- rhombohedral Li$_2$TiTeO$_6$ (R3): r2SCANh cell volume (hexagonal axes) 292.2 Å³, number of atoms in the cell 30